DFT results

At the HSE level, the Sn–P complex (SnC–PC) in carbon [Fd-3m, no. 227] (remark: P_C–Sn_C(-1) may not be converged; shallow levels aren't counted) shows a lowest stable charge state of -1 e.
At the r2SCAN+rVV10 level, YAg(110) (Pm-3m) on Zr2Se(100) (Pnnm) shows an interfacial work of separation of 1.76 J m-2, a shortest interatomic distance across the interface of 2.82 Å and a contact potential of -0.523 eV.
At the r2SCAN+rVV10 level, Y5SbSe5 [C2/m, no. 12] shows a principal component of the electric field gradient at the antimony site of 0.93 ×10²¹ V/m², an asymmetry parameter of the electric field gradient at Sb of 0.83, a magnitude of the Sb quadrupole coupling constant of 12.2 MHz and a highest NQR transition frequency for Sb of 3.32 MHz.
At the r²SCAN level, La(SeO4)F [C2/m, no. 12] shows a ΔE_hull of 17 meV/atom, a cohesive energy of the solid of 4.92 eV/atom and a mass density of 4.18 g/cm³.